non-crystalline NbTaHfOx (Nb:Ta:Hf = 54:37:9) by r²SCAN+rVV10 (remark: a learned potential made the glass) → S_vib at T = 300 K 2.39 k_B per atom, zero-point energy 71.4 meV/atom
non-crystalline Ge–As–Te (18 at.% Ge, 42 at.% As and 40 at.% Te) by r²SCAN+rVV10 (remark: a learned potential made the glass) → S_vib at T = 300 K 5.17 k_B per atom, zero-point energy 24.1 meV/atom
a-Fe–Y–Si–B (60 at.% Fe, 19 at.% Y, 7 at.% Si and 14 at.% B) by r²SCAN (remark: a learned potential made the glass) → S_vib at T = 300 K 3.45 k_B per atom, zero-point energy 42.2 meV/atom
amorphous Hf62Y38 oxynitride with 41% N by r²SCAN+rVV10 (remark: a learned potential made the glass) → S_vib at T = 300 K 2.60 k_B per atom, zero-point energy 63.9 meV/atom
non-crystalline Sn–Ge–Te (5 at.% Sn, 36 at.% Ge and 59 at.% Te) by r²SCAN+rVV10 (remark: a learned potential made the glass) → S_vib at T = 300 K 5.65 k_B per atom, zero-point energy 19.9 meV/atom
amorphous Fe70P17C7B6 by r²SCAN (remark: a learned potential made the glass) → S_vib at T = 300 K 3.09 k_B per atom, zero-point energy 48.0 meV/atom
amorphous Si52Y21Mg17Al10 oxynitride with 20% N by r²SCAN+rVV10 (remark: a learned potential made the glass) → S_vib at T = 300 K 1.82 k_B per atom, zero-point energy 91.0 meV/atom
amorphous Si60Al40 oxynitride with 5% N by r²SCAN+rVV10 (remark: a learned potential made the glass) → S_vib at T = 300 K 1.66 k_B per atom, zero-point energy 99.9 meV/atom